Computed values

radium neptunium nitride Ra3Np2N6 (I4/mmm); DFT-r2SCAN; cell volume V (22 atoms) 433.8 Å³
Co2B (dicobalt boride) (I4/mcm); DFT-r2SCAN; cell volume V 103.1 Å³; number of formula units Z 4; volume per atom 8.590 Å³
LaOI (lanthanum oxyiodide) (P4/nmm); r2SCAN+D3(BJ); cell volume V 158.4 Å³; number of formula units Z 2
vanadium copper silicide VCuSi (C2/c); DFT-r2SCAN; cell volume V (144 atoms) 1803 Å³; volume per atom 12.52 Å³